Computed values

| Formula | Space group | System | Method | Remark | Result |
|---|---|---|---|---|---|
| Na2ScPuS4 | P2/m | - | r²SCAN | - | EFG V_zz (Sc) 0.79 ×10²¹ V/m²; electric field gradient asymmetry η at the scandium nucleus 0.82; unsigned quadrupole coupling constant (QCC) of Sc 4.19 MHz; highest ν_NQR(Sc) 0.834 MHz |
| Ag4LaMg2 | I4/mmm | - | PBEsol | without LO-TO splitting | highest optical phonon frequency at Γ 363 cm^-1 |
| Ag2MgS4Si | I-4 | hole self-trapping | r²SCAN | no self-trapped carrier was found | trapping energy 0.00 eV |
| Ge2HfLi2Rh2Ti | P-4m2 | - | r²SCAN | - | shortest Li–Ge distance 2.59 Å; shortest Li–Ti distance 2.59 Å; shortest Rh–Ge distance 2.61 Å; shortest Ti–Rh distance 2.61 Å; shortest Hf–Rh distance 2.67 Å |
| CmTeCl | P4/nmm | - | r²SCAN+rVV10 | - | distance to the convex hull 0.0 meV/atom; energy of cohesion 4.70 eV atom⁻¹; mass per unit volume 8.63 g/cm^3; total moment μ_tot 7 μB per formula unit; formation energy per atom including spin-orbit coupling -2.013 eV atom⁻¹ |
| Hg2SSnTe2 | C2/m | on the lattice of SnPb2STe2 | HSE06 | - | average DOS within approximately ±0.4 eV of the Fermi level 0.247 states/eV per atom |
| Ni3Pt2Ta2 | C2/m | - | r²SCAN | - | Ni–Ni nearest-neighbor distance 2.50 Å; shortest Ta–Ni distance 2.50 Å; shortest Ni–Pt distance 2.66 Å |
| RbS2Y | P6_3/mmc | - | PET-OMat-S (machine-learned potential) | - | lowest optical-branch frequency at the BZ center (negative for an imaginary mode) 43.59 cm^-1 |
| AgBaSe3Y | Cmcm | interstitial H | HSE06 | - | (+1/−1) level relative to the valence band maximum 1.31 eV; (+1/−1) level's depth below the conduction band minimum 0.76 eV |
| RhSe | R3m | - | r²SCAN | - | EFG V_zz (Rh) 6.67 ×10²¹ V/m²; electric field gradient asymmetry η at the rhodium nucleus 0.92; EFG V_zz (Se) -3.79 ×10²¹ V/m²; electric field gradient asymmetry η at the selenium nucleus 0.08 |
| FeO20Ru4Sr10 | I4/m | 99Ru Mössbauer spectroscopy | r²SCAN | - | chemical isomer shift of Ru relative to ruthenium metal -0.19 mm/s; electric quadrupole interaction parameter eQV_zz for ruthenium 0.28 mm/s; EFG V_zz (Ru) 3.59 ×10²¹ V/m²; electric field gradient asymmetry η at the ruthenium nucleus 0.65 |
| C3S3Ti4V2 | C2/c | - | r²SCAN | - | occupation n_3d per Ti atom 2.9; Ti 3d-band center vs. E_F (occupied states) -3.39 eV; occupation n_3d per V atom 3.8; V 3d-band center vs. E_F (occupied states) -2.90 eV; occupation n_2p per C atom 3.4; C 2p-band center vs. E_F (occupied states) -4.01 eV |
| BrCo2H3O3 | C2/m | - | HSE06 | - | high-frequency dielectric constant 3.25; RI 1.80; birefringence 0.041; below-bandgap Fresnel reflectance 0.082; electronic polarizability α_e 10.6 Å³ per formula unit |
| monoclinic CuF2(110) surface | - | terminated by half a plane of F over half a plane of Cu, half a plane of F and Cu, from the bulk band edges | HSE06 | - | conduction band minimum below the vacuum level 4.28 eV |
| Si3Y4Zr | P-31m | - | r²SCAN | - | magnetization 0.009 T; spin polarization at E_F 9 % |
| As2Na3ScSe6 | C2/m | - | r²SCAN | - | density of states effective mass for electrons 1.5 mₑ; effective DOS N_c (T = 300 K) 4.5e+19 per cm³; splitting between the lowest and second-lowest conduction bands 0.34 eV; m_h 0.53 mₑ; DOS effective mass m*_DOS (holes) 1.4 mₑ; VB effective density of states at 300 K 4.1e+19 per cm³ |